Computed values

r2SCAN+rVV10 predicts that ScPSe₂S₂ in P-1, no. 2 has a highest lattice vibrational frequency of 550 cm-1, a highest long-wavelength LO phonon frequency ωLO of 550 cm-1, a first moment of the normalized phonon density of states of 228 cm-1, a TD derived from the average phonon frequency of 438 K, a largest frequency gap in the phonon band structure of 111 cm-1 and a zero-point vibrational energy of 42.5 meV per atom.
r2SCAN+U predicts that LaCoSeO₆ in P312, no. 149 has a highest lattice vibrational frequency of 743 cm-1, a highest long-wavelength LO phonon frequency ωLO of 743 cm-1, a first moment of the normalized phonon density of states of 410 cm-1, a TD derived from the average phonon frequency of 787 K, a largest frequency gap in the phonon band structure of 51 cm-1 and a zero-point vibrational energy of 76.3 meV per atom.
r2SCAN+rVV10 predicts that Ba2InSbO in P21/m has a highest lattice vibrational frequency of 432 cm-1, a highest long-wavelength LO phonon frequency ωLO of 432 cm-1, a first moment of the normalized phonon density of states of 136 cm-1, a TD derived from the average phonon frequency of 260 K, a largest frequency gap in the phonon band structure of 81 cm-1 and a zero-point vibrational energy of 25.2 meV per atom.
r²SCAN gives bixbyite-type Sm₂O₃ a highest lattice vibrational frequency of 582 cm-1, a highest long-wavelength LO phonon frequency ωLO of 582 cm-1, a first moment of the normalized phonon density of states of 291 cm-1, a TD derived from the average phonon frequency of 558 K, a largest frequency gap in the phonon band structure of 33 cm-1 and a zero-point vibrational energy of 54.1 meV per atom. In experiments on Sm2O3 (phase not stated), the Debye temperature is 426 K.
r2SCAN+rVV10 predicts that CH₃Cl₃Te in P2₁/c, no. 14 has a highest lattice vibrational frequency of 3182 cm-1.
r2SCAN+rVV10 gives Mo₂TeSe₃ in P-6m2, no. 187 a highest lattice vibrational frequency of 349 cm-1, a first moment of the normalized phonon density of states of 191 cm-1, a TD derived from the average phonon frequency of 367 K, a largest frequency gap in the phonon band structure of 10 cm-1, a zero-point vibrational energy of 35.6 meV per atom and a specific heat at constant volume at 298 K of 0.248 kJ/(kg K).
r²SCAN gives AgSeO₄ in C2/c, no. 15 a highest lattice vibrational frequency of 878 cm-1, a highest long-wavelength LO phonon frequency ωLO of 876 cm-1, a first moment of the normalized phonon density of states of 366 cm-1, a TD derived from the average phonon frequency of 702 K, a largest frequency gap in the phonon band structure of 283 cm-1 and a zero-point vibrational energy of 68.0 meV per atom.
r²SCAN predicts that Cu2HgSnSe2S2 in C2 (remark: may be too low, without LO-TO splitting) has a highest lattice vibrational frequency of 328 cm-1.
r2SCAN+rVV10 predicts that Ga₂Se₂S in Imm2, no. 44 has a highest lattice vibrational frequency of 424 cm-1, a highest long-wavelength LO phonon frequency ωLO of 424 cm-1, a first moment of the normalized phonon density of states of 183 cm-1, a TD derived from the average phonon frequency of 351 K, a largest frequency gap in the phonon band structure of 94 cm-1 and a zero-point vibrational energy of 34.0 meV per atom.
r²SCAN predicts that modified-fluorite RuO₂ (remark: may be too low, without LO-TO splitting) has a highest lattice vibrational frequency of 638 cm-1.
r2SCAN+rVV10 gives SrCa₃Se₄ (strontium calcium selenide) in Cmmm, no. 65 a highest lattice vibrational frequency of 262 cm-1, a highest long-wavelength LO phonon frequency ωLO of 262 cm-1, a first moment of the normalized phonon density of states of 145 cm-1, a TD derived from the average phonon frequency of 278 K, a largest frequency gap in the phonon band structure of 0 cm-1 and a zero-point vibrational energy of 27.0 meV per atom.
r2SCAN+rVV10 gives BiS₂ (bismuth sulfide) in C2/m, no. 12 a highest lattice vibrational frequency of 494 cm-1, a first moment of the normalized phonon density of states of 174 cm-1, a TD derived from the average phonon frequency of 333 K, a largest frequency gap in the phonon band structure of 175 cm-1, a zero-point vibrational energy of 32.3 meV per atom and a specific heat at constant volume at 298 K of 0.254 kJ/(kg K).
r2SCAN+rVV10 gives C₁₆H₂₄Mn₂N₂O₁₀ in P-1, no. 2 a highest lattice vibrational frequency of 3169 cm-1, a first moment of the normalized phonon density of states of 1121 cm-1, a TD derived from the average phonon frequency of 2151 K, a largest frequency gap in the phonon band structure of 1337 cm-1, a zero-point vibrational energy of 208.5 meV per atom and a specific heat at constant volume at 298 K of 1.03 kJ/(kg K).
r²SCAN predicts that BaGa12O19 in P63mc has a highest lattice vibrational frequency of 758 cm-1, a first moment of the normalized phonon density of states of 377 cm-1, a TD derived from the average phonon frequency of 722 K, a largest frequency gap in the phonon band structure of 11 cm-1, a zero-point vibrational energy of 70.0 meV per atom and a specific heat at constant volume at 298 K of 0.467 kJ/(kg K).
r2SCAN+rVV10 gives SiTe in Cmc2₁, no. 36 a highest lattice vibrational frequency of 510 cm-1, a highest long-wavelength LO phonon frequency ωLO of 510 cm-1, a first moment of the normalized phonon density of states of 208 cm-1, a TD derived from the average phonon frequency of 399 K, a largest frequency gap in the phonon band structure of 37 cm-1 and a zero-point vibrational energy of 38.7 meV per atom.